Computed values

Formula, Symmetry, Functional, ε1 at 633 nm, Imaginary part of the relative permittivity at 633 nm
monoclinic ordered SrIn0.5Al1.5, Cm, DFT-r2SCAN, 8.4, 30
Sc3HfZn4, P4/mmm, DFT-r2SCAN, 2.5, 20
orthorhombic WPdB, Cmcm, DFT-r2SCAN, 1.6, 29
hexagonal BaAg4In6, P-6m2, DFT-r2SCAN, -18, 24
tetragonal Ta4MoC4, I4/m, DFT-r2SCAN, 3.4, 23
NdFe4P12, Im-3, DFT-r2SCAN, 24, 14
tetragonal Ti4TaAl3, P4/mmm, DFT-r2SCAN, 0.83, 22
tetragonal Ca3InSn2, P4/mmm, DFT-r2SCAN, -11, 8.8
hexagonal ordered W0.5Mo0.5CoP2, P-6m2, DFT-r2SCAN, 4.9, 20
Mg5Pd, P4/mmm, DFT-r2SCAN, -28, 13
orthorhombic Cu2Al, Cmcm, DFT-r2SCAN, -7.9, 8.0
rhombohedral Sc2Rh3Si, R-3m, DFT-r2SCAN, -0.23, 29